DFT results

MgCd2Te3 (space group Imm2), temperature: 300, grain: 20, mass of: Mg, mass: 112.4 by Boltzmann equation in the hybrid HSE06, with Mg's mass set to 112.4 => average κ_L at 300 K (HSE06 BTE, one element's mass modified) 6.48 W/(m·K), κ_L along the highest-κ_L direction with one element's mass modified (BTE, HSE06, 300 K) 6.66 W/(m·K), lowest directional κ_L at 300 K from the HSE06 phonon Boltzmann transport equation with one element's mass modified 6.32 W/(m·K), HSE06 BTE anisotropy factor of κ_lat (max/min over directions) at T = 300 K with the mass of one atomic species changed 1.05, mean lattice thermal conductivity κ_l at 300 K from HSE06 Boltzmann transport, with all elements monoisotopic and one assigned a different mass 6.60 W/(m·K), mean frequency-normalised phonon broadening at 300 K from HSE06 Boltzmann transport with one element's atomic mass artificially changed 1.79 %